Calculated properties

Task: estimate the DFT (PBEsol) result for ZrGeO$_{4}$ (C2/m, No. 12).
Answer: unit cell volume 310.8 Å³ and number of formula units Z 4

Task: estimate the DFT (r2SCAN) result for MoFe$_{2}$Li$_{3}$O$_{6}$ (C2/m, No. 12).
Answer: unit cell volume (Z = 2) 221.0 Å³

Task: estimate the DFT (r2SCAN) result for PaCu2Ga2 (I4/mmm).
Answer: unit cell volume 166.5 Å³ and number of formula units Z 2

Q: What does DFT (PBEsol) give for orthorhombic NiGe (Pnma, No. 62)?
A: The unit cell volume (Z = 4) is 104.6 Å³.

Task: estimate the hybrid DFT (HSE06) result for SnSi$_{4}$GeC$_{4}$ (Cm, No. 8).
Answer: unit cell volume 259.5 Å³ and number of atoms in the cell 20

Q: What does DFT (PBEsol) give for Ti4NiBi2 (I4/mcm)?
A: The unit cell volume is 523.9 Å³ and the number of formula units Z is 4.

Task: estimate the SevenNet-l3i5 (machine-learned potential) result for Al$_{4}$Fe$_{3}$ (I4/mmm, No. 139).
Answer: unit cell volume 176.9 Å³, number of atoms in the cell 14 and volume per atom 12.63 Å³

Task: estimate the DFT (r2SCAN) result for Ca$_{5}$Sr$_{2}$Ba$_{5}$ (C2/m, No. 12).
Answer: unit cell volume (24 atoms) 1295 Å³